{"compound": "tetragonal HfIr2SrTi", "space_group": "I-4m2", "method": "r2SCAN", "C_abs/V of a small sphere in water (400–700 nm) [μm²/μm³]": 14, "C_abs/V of a small sphere in water (700–1350 nm) [μm²/μm³]": 6.9}
{"compound": "orthorhombic C4GeSi5", "space_group": "Imm2", "system": "ε = +2% along [100], all other strain components zero", "method": "PET-MAD-S 1.6 (machine-learned potential)", "strain-induced change in total energy [meV per atom]": 4.761, "uniaxial tensile stress (negative in compression) [GPa]": 6.297}
{"compound": "F-43m BN(110) on F-43m InP(110)", "method": "r2SCAN+rVV10", "W_sep [J/m2]": 0.245, "shortest film–substrate distance [Å]": 3.07, "dipole potential step across the interface [eV]": -0.124}
{"compound": "orthorhombic Ga2S2Se2Sr", "space_group": "Cccm", "method": "r2SCAN+rVV10", "ΔE_hull [meV per atom]": 15, "atomisation energy per atom [eV per atom]": 4.09, "volumetric mass density [g/cc]": 4.26}
{"compound": "alpha-sodium hexafluoroaluminate", "method": "r2SCAN", "root-mean-square displacement of Na along one axis at 0 K [Å]": 0.066, "root-mean-square displacement of Al along one axis at 0 K [Å]": 0.046, "root-mean-square displacement of F along one axis at 0 K [Å]": 0.065}
{"compound": "Ti8CoIr", "space_group": "P4/m", "system": "1 + 1 superlattice", "method": "r2SCAN", "calculated energy band gap [eV]": 0.00}
{"compound": "tetragonal CuInSiTe4(100) slab", "space_group": "I-4", "method": "r2SCAN", "surface energy per unit area [J/m2]": 0.35}
{"compound": "K3RbMg4Bi4", "space_group": "I4mm", "method": "PET-MAD-S 1.6 (machine-learned potential)", "modulus of rigidity (Hill average) [GPa]": 14.09, "E_Hill [GPa]": 34.53, "max. Γ phonon freq. (computed cell) [cm⁻¹]": 258.5, "mixing energy relative to RbMgBi and KMgBi in the P4/nmm structure [meV per atom]": 1.657, "Poisson's ratio (Voigt–Reuss–Hill average)": 0.225, "aggregate compressional wave velocity VP [km/s]": 2.934}